Calculated properties

compound  space group  case  functional  remark  result
tetragonal Lu2MgZrN4  I4/mmm  -  r²SCAN  -  density ρ 8.70 g cm⁻³; cohesive energy 6.22 eV/atom
trigonal ZnNiMnF6  P-31c  -  r2SCAN+U  -  electric field gradient V_zz at Zn 1.30 ×10²¹ V/m²; η of the EFG at Zn 0.00; Zn NQCC (absolute value) 3.82 MHz; max. NQR freq. (Zn) 1.15 MHz; electric field gradient V_zz at Ni 0.07 ×10²¹ V/m²; η of the EFG at Ni 0.00
triclinic BaAl2SiS6  P1  -  HSE  -  theoretical E_g 3.83 eV
Cu3Au3Ta2Te8  R3m  temperature: 300  Boltzmann equation in r2SCAN  -  average lattice thermal conductivity at room temperature from the Boltzmann transport equation with r2SCAN 1.84 W m-1 K-1; minimum principal component of κ_ph(300 K) from the BTE at the r²SCAN level 1.83 W m-1 K-1; ratio of largest to smallest principal lattice thermal conductivity at room temperature from the phonon Boltzmann equation at the r²SCAN level 1.00; mean fractional phonon linewidth at room temperature from r²SCAN Boltzmann transport calculations 2.77 %; fractional contribution of intermode tunnelling to κ_ph at room temperature from the phonon Boltzmann equation in r2SCAN 2.80 %
SrCl2(110)/AgAlTe2(101) stack  -  -  r2SCAN+rVV10 with HSE06 band edges  -  hole barrier from SrCl2 into AgAlTe2 -3.19 eV; electron barrier from AgAlTe2 into SrCl2 1.50 eV
orthorhombic Bi6Cr2O15  Ccc2  (110) facet, outermost layer O, subsurface Cr, O, O, O, Bi, O and Bi, from the bulk band edges  HSE  -  surface electron affinity 5.19 eV
rhombohedral Pd3ZnSb8  R-3  -  r²SCAN  -  interband ε_2 at 0.5 eV 51; interband ε_2 at 0.75 eV 39; interband ε_2 at 1 eV 43; interband ε_2 at 1.25 eV 41; interband ε_2 at 1.5 eV 37; interband ε_2 at 2 eV 33
CuPt-ordered GaAlAs2  -  europium-for-gallium substitution  r2SCAN with HSE06 band edges  further charges may be stable  N_unpaired (q = 0) 6; N_unpaired (q = -1) 7